Simulation summary

1. arsenopyrite-type RuSbS, F substitutional on S: r2SCAN with HSE06 band edges zero-phonon energy for hole capture at a centre of charge -1 0.89 eV, Franck–Condon relaxation energy on hole trapping by the -1 charge state 0.22 eV, avg. phonon energy (h⁺ capture at q = -1) 26 meV, lower-bound estimate of the Huang–Rhys parameter S for hole trapping in charge state -1 8.5, classical nonradiative hole-trapping barrier (defect charge -1 before capture) 0.49 eV, free-to-bound emission peak (radiative hole capture, initial q = -1) 0.66 eV
2. monoclinic Sr$_2$Si$_2$Se$_5$ [P2$_1$/c, monoclinic], P substitutional on Se, Wyckoff 4e, x = 0.09, y = 0.08, z = 0.94: r2SCAN+rVV10 with HSE06 band edges zero-phonon line (ZPL) for electron capture at q = 0 1.96 eV, reorganisation energy λ for electron capture by a centre of charge 0 0.43 eV, ⟨ħω⟩ (e⁻ capture, initial q = 0) 32 meV, HR factor S, lower limit (e⁻ capture, charge state 0) 13.5, classical energy barrier to non-radiative electron capture by the defect in charge state 0 1.36 eV, luminescence peak if a centre of charge 0 captures an electron radiatively 1.53 eV